1. CsKS2 (Imm2): r2SCAN cell volume 311.0 Å³, number of formula units Z 2
2. MgSn3Zn2O6 (P3m1): vdW-DF-cx cell volume 183.9 Å³, number of atoms in the cell 12
3. Ta2ReS4Se2 (P3m1): rVV10 cell volume (Z = 1) 186.8 Å³
4. CaEr2Hg6 (P6/mmm): PBEsol cell volume (Z = 1) 205.9 Å³
5. SrAl2S4 (Cccm): PET-OMat-S (machine-learned potential) cell volume (Z = 4) 675.3 Å³
6. ScPtAs (F-43m): PBEsol cell volume (Z = 4) 226.7 Å³
7. LaY2Mg2 (Cmcm): r2SCAN cell volume 606.2 Å³, number of formula units Z 4
8. MoW3Pt4 (Fmm2): EAM (force field) cell volume 530.0 Å³, number of formula units Z 4